Simulation summary

At the r2SCAN+U level, MnPdF6 (space group P-31c) shows a net moment per formula unit of 0.00 μB.

At the r2SCAN meta-GGA level, Nb₂ZrO₅ (space group I4̄m2) shows a total spin moment per formula unit of 0.00 μB.

At the r2SCAN meta-GGA level, CrNiLiF₆ (space group R3) shows a magnetic moment per formula unit of 0.00 μB.

According to r2SCAN+U, FeBiO₄ (space group I4₁md) has a total spin moment per formula unit of 0.00 μB.

At the r2SCAN meta-GGA level, zircon-type VHoO₄ (remark: 4f moments left out) shows a total magnetic moment of 0.00 μB per formula unit.

According to DFT (PBE), Sn₂In₂Sc (space group Cmmm) has a magnetic moment of 0.00 μB per formula unit.

According to r2SCAN+rVV10, Nb₂RuCsTe₆ (space group P2₁/m) has a magnetic moment of 0.00 μB per formula unit.

At the r2SCAN meta-GGA level, InPt₂Pa (space group P6₃/mmc) shows a magnetic moment of 0.00 μB per formula unit.

According to PBEsol+SOC, Co₆GdLaB₄ (space group P6/mmm) (remark: another spin order may be lower) has a total magnetic moment per formula unit of 6.92 μB.

According to r2SCAN+U, Rb7Fe2F11 (space group I4/mmm) (remark: the magnetic order is undecided) has a magnetic moment per formula unit of 0.00 μB.

At the r2SCAN meta-GGA level, PdY (space group Cmcm) shows a net moment of 0.00 μB/formula unit.

According to DFT-LDA, VMn2Al (space group P42/mmc) (remark: doubtful; another spin order may be lower) has a total spin moment of 1.84 μB/formula unit.

At the r2SCAN meta-GGA level, TiTa2AgZnSn2Ge (space group P4bm) (remark: the magnetic order is undecided) shows a total spin moment per formula unit of 0.53 μB.

According to r2SCAN+rVV10, Ti₃S₄F (space group C2/m) has a magnetic moment of 0.57 μB/formula unit.

According to r2SCAN meta-GGA, Nb3Si2 (space group P4/mbm) has a total magnetic moment of 0.00 μB/formula unit.

According to HSE06 hybrid DFT, GaGe₆As (space group I4̄2m) has a total magnetic moment per formula unit of 0.00 Bohr magnetons.